HfSiO4 (I41/amd), P on Si's site next to a vacancy of O by HSE06 hybrid DFT → Eb (EF at the VBM, positive = bound) -0.88 eV, Eb (EF at midgap, positive = bound) 1.09 eV, Eb (neutral pair from neutral constituents, positive = bound) 1.92 eV
4H-SiC, Ga_Si–Oᵢ by r2SCAN meta-GGA → Eb ((Ga_Si-Oᵢ)• formed from Ga_Si× + Oᵢ•, positive = bound) 1.02 eV, Eb ((Ga_Si-Oᵢ)× formed from Ga_Si′ + Oᵢ•, positive = bound) 0.93 eV, Eb ((Ga_Si-Oᵢ)′ formed from Ga_Si′ + Oᵢ×, positive = bound) -0.26 eV, Eb ((Ga_Si-Oᵢ)′′′ formed from Ga_Si′ + Oᵢ′′, positive = bound) -0.90 eV
monoclinic HfO₂, N_O–Si_Hf by PBE0 (remark: some electrons of N_O–Si_Hf(-2) may be the host's own) → Eb ((N_O-Si_Hf)′′ formed from N_O′ + Si_Hf′, positive = bound) -0.22 eV
β-Ga2O3 (C2/m), Ca on Ga's site next to a vacancy of Ga by HSE06 hybrid DFT (remark: Ca_Ga–v_Ga(-4) may not be converged; Ca_Ga–v_Ga can rearrange into a lower defect; v_Ga can rearrange into a lower defect) → Eb ((Ca_Ga-Vac_Ga)′′′′ formed from Ca_Ga′ + Vac_Ga′′′, positive = bound) -0.60 eV
m-ZrO₂, F_O–Fᵢ by HSE06 hybrid DFT (remark: F_O–F_i(+2) can rearrange into a lower defect; F_O–F_i can rearrange into a lower defect; F_i(+1) can rearrange into a lower defect; F_i can rearrange into a lower defect) → Eb (Fermi level at the host's own trapped hole's level, positive = bound) -0.04 eV
wurtzite GaN, Ca_Ga–Li_Ga by HSE06 hybrid DFT (remark: the host may rearrange around Ca_Ga–Li_Ga(+1)) → Eb ((Ca_Ga-Li_Ga)• formed from Ca_Ga× + Li_Ga•, positive = bound) 1.71 eV
rutile SnO₂ (P4₂/mnm, no. 136), In_Sn–Zn_Sn by HSE06 hybrid DFT (remark: the host may rearrange around In_Sn–Zn_Sn(-1)) → Eb (EF at midgap, positive = bound) -0.10 eV
beta-Si3N4 (P63/m), B on Si's site next to interstitial O by HSE06 hybrid DFT (remark: B_Si–O_i(+1) can rearrange into a lower defect; B_Si–O_i can rearrange into a lower defect) → Eb (EF at the VBM, positive = bound) 1.43 eV
zinc-blende SiGe, As_Si–Vac_Ge, ordered alloy by HSE06 hybrid DFT (remark: As_Si–v_Ge(-2) can rearrange into a lower defect; v_Ge(-3) can rearrange into a lower defect) → Eb ((As_Si-Vac_Ge)′′ formed from As_Si• + Vac_Ge′′′, positive = bound) 1.75 eV
2H-MoS₂ (P6₃/mmc, no. 194), O_S–Vac_S by HSE06 hybrid DFT → Eb ((O_S-Vac_S)× formed from O_S× + Vac_S×, positive = bound) 0.10 eV, Eb ((O_S-Vac_S)′ formed from O_S× + Vac_S′, positive = bound) 0.09 eV
BN (F-43m), C on B's site next to Si on B's site by PBE0 → Eb ((C_B-Si_B)•• formed from C_B• + Si_B•, positive = bound) -0.82 eV, Eb ((C_B-Si_B)× formed from C_B′ + Si_B•, positive = bound) 1.95 eV
Mg1 O1 (Fm-3m, no. 225), Al_Mg–Al_Mg by HSE06 hybrid DFT → Eb ((Al_Mg-Al_Mg)•• formed from Al_Mg• + Al_Mg•, positive = bound) -0.38 eV
alpha-quartz GeO₂, P_Ge–Vac_Ge by PBE0 (remark: P_Ge–v_Ge can rearrange into a lower defect; v_Ge can rearrange into a lower defect) → Eb ((P_Ge-Vac_Ge)′ formed from P_Ge• + Vac_Ge′′, positive = bound) 2.08 eV
zinc-blende ZnSe (F-43m, no. 216), Li_Zn–Li_Zn by HSE06 hybrid DFT → Eb (EF at the VBM, positive = bound) 0.60 eV, Eb (EF at midgap, positive = bound) -0.43 eV, Eb (EF at the CBM, positive = bound) -0.43 eV, Eb (neutral pair from neutral constituents, positive = bound) 0.60 eV
Ga1 In1 O4 Zn1 (P2/m, no. 10), F_O–Li_Zn, ordered alloy by HSE06 hybrid DFT → Eb ((F_O-Li_Zn)•• formed from F_O• + Li_Zn•, positive = bound) 0.10 eV, Eb ((F_O-Li_Zn)• formed from F_O• + Li_Zn×, positive = bound) 0.24 eV, Eb ((F_O-Li_Zn)× formed from F_O• + Li_Zn′, positive = bound) 0.67 eV
wurtzite AlN (P6₃mc, no. 186), Ge_Al–Li_Al by r2SCAN meta-GGA → Eb ((Ge_Al-Li_Al)• formed from Ge_Al• + Li_Al×, positive = bound) 0.28 eV, Eb ((Ge_Al-Li_Al)× formed from Ge_Al• + Li_Al′, positive = bound) 0.72 eV, Eb ((Ge_Al-Li_Al)′ formed from Ge_Al• + Li_Al′′, positive = bound) 1.19 eV
zinc-blende GaAs, Se_As–Vac_As by r2SCAN meta-GGA (remark: the host may rearrange around Se_As–v_As(0); Se_As–v_As can rearrange into a lower defect; v_As can rearrange into a lower defect) → Eb ((Se_As-Vac_As)× formed from Se_As• + Vac_As′, positive = bound) 0.53 eV
α-Al₂O₃ (R-3c, no. 167), F_O–La_Al by r2SCAN meta-GGA → Eb ((F_O-La_Al)•• formed from F_O• + La_Al•, positive = bound) 0.04 eV, Eb ((F_O-La_Al)• formed from F_O• + La_Al×, positive = bound) 0.44 eV, Eb ((F_O-La_Al)′ formed from F_O′ + La_Al×, positive = bound) 1.67 eV
alpha-quartz SiO₂ (P3₂21, no. 154), C_O–S_O by HSE06 hybrid DFT (remark: the host may rearrange around C_O–S_O(+2)) → Eb ((C_O-S_O)•• formed from C_O•• + S_O×, positive = bound) 2.12 eV
wurtzite ZnO, F_O–Ga_Zn by HSE06 hybrid DFT → Eb (EF at the VBM, positive = bound) -0.90 eV, Eb (EF at midgap, positive = bound) -0.90 eV, Eb (EF at the CBM, positive = bound) -0.90 eV, Eb (neutral pair from neutral constituents, positive = bound) -0.90 eV
Hf1 O4 Zr1 (Pc, no. 7), Mg_Hf–W_Hf, ordered alloy by HSE06 hybrid DFT (remark: some electrons of Mg_Hf–W_Hf(-6) may be the host's own; Mg_Hf–W_Hf(-6) may not be converged; some electrons of W_Hf(-6) may be the host's own; W_Hf(-6) may not be converged; the host may rearrange around W_Hf(-6)) → Eb (EF at the CBM, positive = bound) -0.96 eV
cubic Y₂O₃, Si_Y–Vac_O by r2SCAN meta-GGA (remark: some electrons of Si_Y(-2) may be the host's own) → Eb ((Si_Y-Vac_O)′′′ formed from Si_Y′′ + Vac_O′, positive = bound) 1.57 eV